First-principles data

- Ga₆CuNi₅ in No. 65: r2SCAN meta-GGA reflectivity (450 nm) 45 %, reflectivity (550 nm) 50 %, reflectivity (633 nm) 45 %, reflectivity (650 nm) 43 %
- LuLa₂S₃ in No. 164: r2SCAN meta-GGA reflectivity (450 nm) 25 %, reflectivity (550 nm) 41 %, reflectivity (633 nm) 65 %, reflectivity (650 nm) 68 %
- In₂Ir₂Co₂MnTi in No. 115: r2SCAN meta-GGA reflectivity (450 nm) 55 %, reflectivity (550 nm) 54 %, reflectivity (633 nm) 53 %, reflectivity (650 nm) 53 %
- Sn₂Ag₂Ba₃ in No. 12: r2SCAN meta-GGA reflectivity (450 nm) 38 %, reflectivity (550 nm) 48 %, reflectivity (633 nm) 46 %, reflectivity (650 nm) 45 %
- Cr₂As in No. 189: r2SCAN meta-GGA reflectivity (450 nm) 44 %, reflectivity (550 nm) 45 %, reflectivity (633 nm) 44 %, reflectivity (650 nm) 44 %
- Al₂TiSi in No. 139: r2SCAN meta-GGA reflectivity (450 nm) 57 %, reflectivity (550 nm) 56 %, reflectivity (633 nm) 57 %, reflectivity (650 nm) 56 %
- SnZnPt₂Ba in No. 119: r2SCAN meta-GGA reflectivity (450 nm) 46 %, reflectivity (550 nm) 50 %, reflectivity (633 nm) 57 %, reflectivity (650 nm) 58 %
- Al₂ZnNi₂ in No. 164: r2SCAN meta-GGA reflectivity (450 nm) 42 %, reflectivity (550 nm) 47 %, reflectivity (633 nm) 53 %, reflectivity (650 nm) 55 %
- Al₂ZnIrBa in No. 123: r2SCAN meta-GGA reflectivity (450 nm) 46 %, reflectivity (550 nm) 44 %, reflectivity (633 nm) 41 %, reflectivity (650 nm) 40 %
- Zn₇Pd₂Ca₃ in No. 166: r2SCAN meta-GGA reflectivity (450 nm) 61 %, reflectivity (550 nm) 73 %, reflectivity (633 nm) 77 %, reflectivity (650 nm) 77 %
- BiPd₂LaSb in No. 129: r2SCAN meta-GGA reflectivity (450 nm) 45 %, reflectivity (550 nm) 49 %, reflectivity (633 nm) 47 %, reflectivity (650 nm) 48 %
- GaMoTa₂ in No. 123: r2SCAN meta-GGA reflectivity (450 nm) 56 %, reflectivity (550 nm) 54 %, reflectivity (633 nm) 55 %, reflectivity (650 nm) 56 %
- Ir₅BaSi₃ in No. 63: r2SCAN meta-GGA reflectivity (450 nm) 47 %, reflectivity (550 nm) 51 %, reflectivity (633 nm) 50 %, reflectivity (650 nm) 51 %
- ScNiAl4 in Cmcm: r2SCAN meta-GGA reflectivity (450 nm) 59 %, reflectivity (550 nm) 59 %, reflectivity (633 nm) 59 %, reflectivity (650 nm) 59 %
- Ga2SnBi2 in I4/mmm: r2SCAN+rVV10 reflectivity (450 nm) 76 %, reflectivity (550 nm) 83 %, reflectivity (633 nm) 83 %, reflectivity (650 nm) 83 %
- Al₅AuPtCa in No. 44: r2SCAN meta-GGA reflectivity (450 nm) 58 %, reflectivity (550 nm) 58 %, reflectivity (633 nm) 55 %, reflectivity (650 nm) 55 %
- Ga₃Y₃Si₂ in No. 63: r2SCAN meta-GGA reflectivity (450 nm) 50 %, reflectivity (550 nm) 51 %, reflectivity (633 nm) 51 %, reflectivity (650 nm) 52 %
- Ga₄Sc in No. 74: r2SCAN meta-GGA reflectivity (450 nm) 70 %, reflectivity (550 nm) 71 %, reflectivity (633 nm) 73 %, reflectivity (650 nm) 73 %
- Ag₂RuSc₈ in No. 12: r2SCAN meta-GGA reflectivity (450 nm) 47 %, reflectivity (550 nm) 48 %, reflectivity (633 nm) 49 %, reflectivity (650 nm) 50 %
- Ru₂ErP₂ in No. 139: r2SCAN meta-GGA reflectivity (450 nm) 40 %, reflectivity (550 nm) 44 %, reflectivity (633 nm) 47 %, reflectivity (650 nm) 47 %
- In₃IrLa₄ in No. 123: r2SCAN meta-GGA reflectivity (450 nm) 53 %, reflectivity (550 nm) 57 %, reflectivity (633 nm) 57 %, reflectivity (650 nm) 57 %
- CuNiHf in No. 65: r2SCAN meta-GGA reflectivity (450 nm) 49 %, reflectivity (550 nm) 45 %, reflectivity (633 nm) 45 %, reflectivity (650 nm) 45 %
- Ir₅MgSc₆ in No. 71: r2SCAN meta-GGA reflectivity (450 nm) 36 %, reflectivity (550 nm) 44 %, reflectivity (633 nm) 57 %, reflectivity (650 nm) 60 %
- AuTi₄C₂ in No. 63: r2SCAN meta-GGA reflectivity (450 nm) 45 %, reflectivity (550 nm) 45 %, reflectivity (633 nm) 45 %, reflectivity (650 nm) 46 %
- Sn₂Ga₃IrSc₃ in No. 189: r2SCAN meta-GGA reflectivity (450 nm) 56 %, reflectivity (550 nm) 48 %, reflectivity (633 nm) 51 %, reflectivity (650 nm) 51 %
- Mg14GaSi in P-6m2: r2SCAN meta-GGA reflectivity (450 nm) 86 %, reflectivity (550 nm) 86 %, reflectivity (633 nm) 86 %, reflectivity (650 nm) 86 %
- LiIrIn2 in Fm-3m: r2SCAN meta-GGA reflectivity (450 nm) 38 %, reflectivity (550 nm) 41 %, reflectivity (633 nm) 41 %, reflectivity (650 nm) 43 %
- Cu₃PdCa₂Sb₄ in No. 115: r2SCAN meta-GGA reflectivity (450 nm) 47 %, reflectivity (550 nm) 42 %, reflectivity (633 nm) 36 %, reflectivity (650 nm) 37 %
- AgLa₄C in No. 15: r2SCAN meta-GGA reflectivity (450 nm) 47 %, reflectivity (550 nm) 53 %, reflectivity (633 nm) 53 %, reflectivity (650 nm) 54 %
- AlTaMn₂ in No. 225: r2SCAN meta-GGA reflectivity (450 nm) 51 %, reflectivity (550 nm) 44 %, reflectivity (633 nm) 48 %, reflectivity (650 nm) 49 %
- AuPd₁₄Nb in No. 123: r2SCAN meta-GGA reflectivity (450 nm) 62 %, reflectivity (550 nm) 68 %, reflectivity (633 nm) 69 %, reflectivity (650 nm) 69 %
- Ti3RuCu2 in P4/mmm: r2SCAN meta-GGA reflectivity (450 nm) 45 %, reflectivity (550 nm) 48 %, reflectivity (633 nm) 50 %, reflectivity (650 nm) 52 %